DFT results

| Formula | Symmetry | Theory | Result |
|---|---|---|---|
| La12PdAuIn4 | P-62m, No. 189 | HSE06 | cell volume V 582.7 Å³; number of formula units Z 1; volume per atom 32.37 Å³ |
| V2Te2O7F2 | P-1, No. 2 | r2SCAN+rVV10 | unit cell volume (13 atoms) 165.2 Å³ |
| LaAgSb2 | P4/nmm, No. 129 | vdW-DF-cx | unit cell volume (8 atoms) 205.7 Å³ |
| CoSi | C2/m, No. 12 | HSE06 | volume of the conventional unit cell (Z = 8) 181.2 Å³ |
| LaTiSi2 | Pmn21 | PET-OMAD-S (machine-learned potential) | volume of the conventional unit cell (Z = 2) 152.4 Å³ |
| HgBe4Se2Te3 | R3m, No. 160 | MACE-MPA-0+D3(BJ) (machine-learned potential) | unit cell volume (hexagonal axes) 653.5 Å³; number of formula units Z 3 |
| Ca2PbO4 | Pbam | HSE06 | unit cell volume (Z = 2) 192.5 Å³ |
| ZnGeO3 | P-1, No. 2 | PBEsol | unit cell volume 137.2 Å³; number of formula units Z 2 |
| CSi3 | P3m1, No. 156 | PET-OMAD-S (machine-learned potential) | unit-cell volume 115.4 Å³; number of formula units Z 2 |
| Sc2O2Te | I4/mmm, No. 139 | r2SCAN | volume of the unit cell 162.3 Å³; number of formula units Z 2 |
| RuPt | P-6m2 | optB88-vdW | volume of the unit cell 29.79 Å³; number of atoms in the cell 2; volume per atom 14.90 Å³ |
| SrMg2InGe | I4mm, No. 107 | PBEsol | conventional cell volume (10 atoms) 250.1 Å³ |
| SrLa4Se5 | I4/mmm, No. 139 | PET-OMat-S (machine-learned potential) | unit cell volume (20 atoms) 577.0 Å³ |
| CoAg2CuIn2 | P3m1, No. 156 | SOGGA | conventional cell volume (Z = 1) 95.03 Å³; volume per atom 15.84 Å³ |
| TaNbO5 | P2/m | r2SCAN | unit cell volume 172.9 Å³; number of atoms in the cell 14 |
| V2Sn3Te10 | C2/m, No. 12 | rVV10 | volume of the unit cell (Z = 2) 922.2 Å³; volume per atom 30.74 Å³ |
| Sr2ZrRuO6 | I4/m, No. 87 | PBE | volume of the unit cell 265.8 Å³; number of atoms in the cell 20; volume per atom 13.29 Å³ |
| ScGaO3 | R3c, No. 161 | PBEsol | volume of the unit cell (hexagonal axes) 317.6 Å³; number of formula units Z 6 |
| MgAl2Se4 | R-3m, No. 166 | HSEsol | cell volume (hexagonal axes, Z = 3) 505.3 Å³ |
| SrZr2NbN5 | Cmc2_1, No. 36 | r2SCAN | conventional cell volume 474.5 Å³; number of atoms in the cell 36 |
| Ba3SrCa2O6 | P-62m, No. 189 | PBEsol | cell volume V (Z = 1) 205.5 Å³; volume per atom 17.12 Å³ |
| Sr2HfNbS6 | P4/mmm, No. 123 | optB88-vdW | unit-cell volume (Z = 1) 236.9 Å³ |
| LaNiSi3 | Cmmm, No. 65 | r2SCAN | unit-cell volume (20 atoms) 357.6 Å³; volume per atom 17.88 Å³ |
| Ru3Co | R-3m, No. 166 | PET-OMat-S (machine-learned potential) | unit cell volume (hexagonal axes) 158.1 Å³; number of formula units Z 3 |